monoclinic Fe₅Co [C2/m] by r2SCAN → convex hull distance ΔE_hull 1 meV per atom, atomisation energy per atom 4.77 eV atom⁻¹, D(EF) 0.50 per eV per atom, bare electronic specific heat coefficient γ 7.08 mJ/(mol K²), theoretical density 8.10 g/cm3
monoclinic Sr₃ScRu₂O₉ [P2₁/c] by r2SCAN → convex hull distance ΔE_hull 0.0 meV per atom, atomisation energy per atom 5.71 eV atom⁻¹, D(EF) 0.17 per eV per atom, bare electronic specific heat coefficient γ 6.0 mJ/(mol K²), theoretical density 5.80 g/cm3